First-principles data

Task: estimate the PBEsol result for MnB4 in Immm (remark: other calculations of this phase find no net moment).
Answer: magnetic moment per formula unit 0.53 μB

Q: What does r²SCAN+D4 give for Zn2P2Se6 in R-3?
A: The magnetic moment per formula unit is 0.00 μB.

Q: What does r²SCAN give for Mo2ThInN5 in R3?
A: The magnetic moment per formula unit is 0.00 μB.

Q: What does r²SCAN give for CoFeZr in Imma?
A: The magnetic moment per formula unit is 2.80 μB.

Task: estimate the r²SCAN+U result for CoKO2 in I-42d.
Answer: magnetic moment per formula unit 0.00 μB

Q: What does LDA give for SnFeCo2 in P4/mmm (remark: another spin order may be lower)?
A: The magnetic moment per formula unit is 5.18 μB.

Task: estimate the r²SCAN result for Re4W3Zr5Si6 in Amm2.
Answer: magnetic moment per formula unit 0.00 μB

Q: What does PBEsol give for Ir3PrB in Cm (remark: 4f moments left out)?
A: The magnetic moment per formula unit is 0.00 μB.

Task: estimate the r²SCAN result for Zr2Sb in I4/mmm.
Answer: magnetic moment per formula unit 0.00 μB

Q: What does r²SCAN+D4 give for BiSbI4Cl2 in Cm?
A: The magnetic moment per formula unit is 0.00 μB.

Q: What does PBE give for MnO2 in Pnnm?
A: The magnetic moment per formula unit is 0.00 μB.

Task: estimate the HSE06 result for MnPSe4 in P-1 (remark: another spin order may be lower).
Answer: magnetic moment per formula unit 2.54 μB

Q: What does r²SCAN give for CoNiBa2O5 in C2?
A: The magnetic moment per formula unit is 0.00 μB.

Task: estimate the r²SCAN+rVV10 result for InAsS in P21/m.
Answer: magnetic moment per formula unit 0.00 μB

Q: What does r²SCAN give for tau-AlMn in P4/mmm (remark: other calculations of this phase find no net moment)?
A: The magnetic moment per formula unit is 3.08 μB.

Task: estimate the r²SCAN+rVV10 result for W2TeSe3 in Cmce.
Answer: magnetic moment per formula unit 0.00 μB

Q: What does r²SCAN give for Cr3Ti3GeSiSb in P-6?
A: The magnetic moment per formula unit is 5.40 μB.

Q: What does r²SCAN give for ZnMnGe in P4/nmm (remark: not the ground state)?
A: The magnetic moment per formula unit is 3.23 μB.

Task: estimate the r²SCAN result for Sn2P2S6 in Pc.
Answer: magnetic moment per formula unit 0.00 μB

Q: What does r²SCAN give for Al2O3 in Pbcn?
A: The magnetic moment per formula unit is 0.00 μB.

Q: What does r²SCAN+rVV10 give for PaLiICl4 in C2/m?
A: The magnetic moment per formula unit is 0.00 μB.

Task: estimate the PBEsol result for KGdSn2O6 in P4/mmm (remark: another spin order may be lower).
Answer: magnetic moment per formula unit 7.0 μB

Q: What does MS1 give for Fe5S4 in I4/m (remark: another spin order may be lower)?
A: The magnetic moment per formula unit is 3.26 μB.

Task: estimate the r²SCAN result for Mo6HfS8 in R-3.
Answer: magnetic moment per formula unit 0.00 μB